With r2SCAN+rVV10 with HSE06 band edges, we obtain for CuInO2(01-12) (R-3m) covered by RuAl(110) (Pm-3m) (remark: this method failed a lab check: a barrier's change between two metals on one substrate) an electron barrier of 0.15 eV and a hole barrier of 1.54 eV. Calculations on TlCdLa (#194) with r2SCAN (remark: has imaginary modes) yield a most imaginary phonon frequency of -77 cm-1 and a highest phonon frequency of 149 cm-1. Calculations on Cu8V (#139) (+3% [001] uniaxial strain) with HSE06 (remark: not the ground state) yield a net magnetic moment of 0.3 μB per atom. Calculations on NbTiBi3O9 (#107) with r2SCAN shifted to the HSE06 gap yield a refractive index at 589 nm (across c) of 2.56 and a refractive index at 589 nm (along c) of 2.45.